[r²SCAN] CrPt₂Au (P4/mmm, tetragonal): maximum ρλ over the transport axes = 12.0 ×10⁻¹⁶ Ω m², spin polarization of the current = 41 %
[r2SCAN+rVV10] Bi₂Te₃(0001) (R3̄m) on a K₃Sb(0001) (P6₃/mmc) substrate: work of separation W_sep = 0.478 J/m², closest atomic contact across the interface = 3.39 Å
[HSE06] CdAuF₅ (P1̄, triclinic): calculated bandgap energy = 4.19 eV
[r2SCAN+rVV10] Y₃H₂ (P3̄m1, trigonal): area-weighted mean surface energy from the Wulff construction = 1.08 J/m², flatness of the Wulff polyhedron = 1, elongation of the Wulff shape = 1.01, sphericity of the equilibrium crystal shape = 0.94, formation energy of a 5 nm nanoparticle = -0.234 eV per atom
[r2SCAN+rVV10] Ho₅NiSb₂ (Pnma, orthorhombic): Ho 5d partial density of states at the Fermi level per eV per Ho atom = 0.59, Ni 3d partial density of states at the Fermi level per eV per Ni atom = 0.24, Sb 5s partial density of states at the Fermi level per eV per Sb atom = 0.008, Sb 5p partial density of states at the Fermi level per eV per Sb atom = 0.078
[r2SCAN with spin–orbit coupling] Hf₃Co₂Ru (P4/mmm, tetragonal): MCA constant = 0.98 MJ/m³, magnetic anisotropy energy (MAE) = 0.30 meV per magnetic atom, anisotropy field Ba = 10 T, hardness parameter κ = 4.65, theoretical (BH)_max = 11 kJ/m³, spin-only magnetisation = 0.24 T
[r2SCAN with spin–orbit coupling] Pd3P2S8 (P-3m1): undoped conductivity σ divided by scattering time τ at 900 K = 0.00036 ×10¹⁸ per Ω m s
[r²SCAN] MoPd₃Rh₅ (Imm2, orthorhombic): DOS within ~0.2 eV of EF = 0.961 states/eV per atom
[r2SCAN with spin–orbit coupling] Bi₃AlO₆ (Cmc2₁, orthorhombic), conduction-band electrons: thermoelectric power (TEP) at 600 K with doping of 1e+18 per cubic centimetre = -692 uV/K, thermoelectric power (TEP) at 600 K with doping of 1e+19 per cubic centimetre = -493 uV/K, thermoelectric power (TEP) at 600 K with doping of 1e+20 per cubic centimetre = -296 uV/K, thermoelectric power (TEP) at 600 K with doping of 1e+21 per cubic centimetre = -107 uV/K
[r²SCAN] low-temperature LaIr₂Si₂: bulk elastic modulus = 156 GPa
[r2SCAN+rVV10] Nb₃MoSe₈ (Pm, monoclinic): density of states at the Fermi energy = 0.14 per eV per atom
[the Bethe-Salpeter equation for an X-ray absorption spectrum (on r2SCAN's bands)] (NO)(B₂F₇) (P1, triclinic): σ_abs at the first O K-edge XAS peak (BSE) = 10.11 Mb